{"formula": "monoclinic Mg2Sn2AsP3", "sg": "#5", "xc": "r2SCAN+rVV10", "density ρ [g/cm^3]": 3.71, "E_compound − E_competing phases [meV per atom]": 2, "atomisation energy per atom [eV atom⁻¹]": 3.44}
{"formula": "trigonal La8Ti8WTcSb6O48", "sg": "#149", "xc": "r²SCAN", "density ρ [g/cm^3]": 5.56, "atomisation energy per atom [eV atom⁻¹]": 6.15}
{"formula": "tetragonal Ca-Mg-Ga compound CaMg2Ga2", "sg": "#139", "xc": "r²SCAN", "density ρ [g/cm^3]": 3.363, "mean nearest-neighbour (NN) spacing [Å]": 2.756, "a [Å]": 4.366, "cell length c [Å]": 11.82, "mean first-shell distance at the Ga site [Å]": 2.442}
{"formula": "Mg4UON4", "sg": "I4/m", "xc": "r²SCAN", "density ρ [g/cm^3]": 6.07, "E_compound − E_competing phases [meV per atom]": 75, "atomisation energy per atom [eV atom⁻¹]": 5.00}
{"formula": "amorphous Ge39Ga21Se40", "xc": "r2SCAN+rVV10", "remark": "a learned potential made the glass", "density ρ [g/cm^3]": 4.976, "modulus of elasticity [GPa]": 50.284, "mean number of nearest neighbours": 3.423, "mean nearest-neighbour bond distance [Å]": 2.479, "E_form [eV atom⁻¹]": -0.227}
{"formula": "tetragonal Ca-Pd-Bi compound CaPd6Bi", "sg": "#123", "xc": "revTPSS", "density ρ [g/cm^3]": 11.06, "D(E_F) [per eV per atom]": 0.48}
{"formula": "MgCdZn2S4", "sg": "I-42m", "xc": "r2SCAN+rVV10", "density ρ [g/cm^3]": 3.83, "E_compound − E_competing phases [meV per atom]": 32, "atomisation energy per atom [eV atom⁻¹]": 3.43}
{"formula": "a-Fe-Co-B-Zr (28 at.% Co, 6 at.% B and 6 at.% Zr, balance Fe)", "xc": "r²SCAN", "remark": "a learned potential made the glass", "density ρ [g/cm^3]": 7.79}
{"formula": "rhombohedral Hf2Zr5B4N4", "sg": "#160", "xc": "r²SCAN", "density ρ [g/cm^3]": 8.38, "atomisation energy per atom [eV atom⁻¹]": 7.14, "D(E_F) [per eV per atom]": 0.234}
{"formula": "rhombohedral Y-Mn-Co compound Y2Mn5Co12", "sg": "#166", "xc": "r²SCAN", "density ρ [g/cm^3]": 7.52, "E_compound − E_competing phases [meV per atom]": 110, "atomisation energy per atom [eV atom⁻¹]": 4.32, "D(E_F) [per eV per atom]": 0.42}
{"formula": "non-crystalline SiScON (29.3 at.% Si, 9.8 at.% Sc, 36.6 at.% O and 24.4 at.% N)", "xc": "a learned potential", "density ρ [g/cm^3]": 2.934, "number density [atoms/nm³]": 80.766, "mean cation coordination number": 4.402}
{"formula": "triclinic PbLa16Ni7Ir8O48", "sg": "#2", "xc": "r2SCAN+U", "density ρ [g/cm^3]": 8.45, "E_compound − E_competing phases [meV per atom]": 24, "D(E_F) [per eV per atom]": 0.13}
{"formula": "monoclinic thallium bismuth indium sulfide (Tl2BiInS4)", "sg": "#12", "xc": "r²SCAN", "density ρ [g/cm^3]": 6.91, "E_compound − E_competing phases [meV per atom]": 11, "atomisation energy per atom [eV atom⁻¹]": 3.17}
{"formula": "orthorhombic Ta-Sn compound TaSn", "sg": "#47", "xc": "r²SCAN", "density ρ [g/cm^3]": 12.22, "E_compound − E_competing phases [meV per atom]": 154, "atomisation energy per atom [eV atom⁻¹]": 5.51, "D(E_F) [per eV per atom]": 0.49}
{"formula": "layered perovskite Sr2RuO4", "sg": "I4/mmm", "xc": "r²SCAN", "density ρ [g/cm^3]": 5.88, "E_compound − E_competing phases [meV per atom]": -10, "atomisation energy per atom [eV atom⁻¹]": 5.38, "D(E_F) [per eV per atom]": 0.23, "observed": "density = 5.911 g/cm³ (K2NiF4 type)"}
{"formula": "hexagonal Sc2SbP", "sg": "#194", "xc": "r²SCAN", "density ρ [g/cm^3]": 4.58, "E_compound − E_competing phases [meV per atom]": 23, "atomisation energy per atom [eV atom⁻¹]": 4.88, "D(E_F) [per eV per atom]": 0.23}